HSE06 predicts that Ba(Si) in a-Si42.86N57.14 (at.%) (remark: this method missed its lab check in oxides; a learned potential made the glass) has a spread (1σ) across sites of the vertical defect level above Ev for charge -1 to -2 of 0.94 eV.

HSE06 predicts that interstitial Au in amorphous InGaZnO4 (remark: this method missed its lab check; a learned potential made the glass; only 2 of 6 sites gave a value) has a spread (1σ) across sites of the vertical defect level above Ev for charge +3 to +2 of 0.05 eV and a spread (1σ) across sites of the vertical defect level above Ev for charge +1 to +2 of 0.11 eV.

HSE06 gives Mo(Ga) in a-Ga40O60 (remark: this method missed its lab check; a learned potential made the glass) a spread (1σ) across sites of the vertical defect level above Ev for charge +3 to +2 of 0.33 eV, a spread (1σ) across sites of the vertical defect level above Ev for charge +2 to +3 of 0.32 eV, a spread (1σ) across sites of the vertical defect level above Ev for charge +1 to +2 of 0.14 eV, a spread (1σ) across sites of the vertical defect level above Ev for charge 0 to +1 of 0.29 eV and a spread (1σ) across sites of the vertical defect level above Ev for charge -1 to 0 of 0.37 eV.

HSE06 gives Ce(Al) in a-Al25Hf12.5O62.5 (remark: this method missed its lab check; a learned potential made the glass) a spread (1σ) across sites of the vertical defect level above Ev for charge +1 to 0 of 0.29 eV and a spread (1σ) across sites of the vertical defect level above Ev for charge 0 to +1 of 0.37 eV.

HSE06 predicts that Ni(Si) in a-Hf18.18Si18.18N18.18O45.45 (remark: this method missed its lab check in oxides; a learned potential made the glass; only 2 of 6 sites gave a value) has a spread (1σ) across sites of the vertical defect level above Ev for charge +1 to 0 of 0.52 eV, a spread (1σ) across sites of the vertical defect level above Ev for charge 0 to +1 of 0.57 eV and a spread (1σ) across sites of the vertical defect level above Ev for charge -2 to -3 of 0.03 eV.

HSE06 predicts that V(O) in a-Sc40O60 (remark: this method missed its lab check; a learned potential made the glass) has a spread (1σ) across sites of the vertical defect level above Ev for charge +2 to +1 of 0.20 eV, a spread (1σ) across sites of the vertical defect level above Ev for charge +1 to +2 of 0.30 eV, a spread (1σ) across sites of the vertical defect level above Ev for charge +1 to 0 of 0.15 eV, a spread (1σ) across sites of the vertical defect level above Ev for charge 0 to +1 of 0.27 eV, a spread (1σ) across sites of the vertical defect level above Ev for charge -1 to 0 of 0.11 eV and a spread (1σ) across sites of the vertical defect level above Ev for charge -2 to -1 of 0.20 eV.

HSE06 gives Lu(Si) in a-Si33.33O66.67 (remark: this method missed its lab check; a learned potential made the glass; HSE06 spreads holes too much in silica) a spread (1σ) across sites of the vertical defect level above Ev for charge 0 to -1 of 0.63 eV and a spread (1σ) across sites of the vertical defect level above Ev for charge -1 to 0 of 0.12 eV.

HSE06 gives Sn vacancy in amorphous SnO2 (remark: this method missed its lab check; a learned potential made the glass; often inside a band) a spread (1σ) across sites of the vertical defect level above Ev for charge -3 to -4 of 0.43 eV.

HSE06 gives Mn(Si) in a-Si40N40O20 (remark: this method missed its lab check in oxides; a learned potential made the glass; only 2 of 6 sites gave a value) a spread (1σ) across sites of the vertical defect level above Ev for charge 0 to +1 of 0.04 eV.

HSE06 gives Mn on Al's site in amorphous Al2O3 (remark: this method missed its lab check; a learned potential made the glass; often inside a band) a spread (1σ) across sites of the vertical defect level above Ev for charge 0 to +1 of 0.24 eV.

HSE06 gives Cd(Ta) in a-Ta28.57O71.43 (remark: this method missed its lab check; a learned potential made the glass; only 2 of 6 sites gave a value) a spread (1σ) across sites of the vertical defect level above Ev for charge -3 to -2 of 0.17 eV.

HSE06 gives Os(Ti) in a-Ti33.33O66.67 (remark: this method missed its lab check; a learned potential made the glass; only 3 of 6 sites gave a value) a spread (1σ) across sites of the vertical defect level above Ev for charge -1 to -2 of 0.04 eV.

HSE06 gives Pt on In's site in amorphous In2O3 (remark: this method missed its lab check; a learned potential made the glass; only 2 of 6 sites gave a value) a spread (1σ) across sites of the vertical defect level above Ev for charge -2 to -1 of 0.13 eV and a spread (1σ) across sites of the vertical defect level above Ev for charge -3 to -2 of 0.21 eV.

HSE06 predicts that Ir(Zr) in a-Zr33.33O66.67 (remark: this method missed its lab check; a learned potential made the glass; only 2 of 6 sites gave a value) has a spread (1σ) across sites of the vertical defect level above Ev for charge -1 to -2 of 0.10 eV.

HSE06 predicts that F(i) in a-Te33.33O66.67 (remark: this method missed its lab check; a learned potential made the glass) has a spread (1σ) across sites of the vertical defect level above Ev for charge 0 to -1 of 0.29 eV.

HSE06 gives Fe(Al) in a-La20Al20O60 (remark: this method missed its lab check; a learned potential made the glass; only 3 of 6 sites gave a value; often inside a band) a spread (1σ) across sites of the vertical defect level above Ev for charge 0 to +1 of 0.11 eV.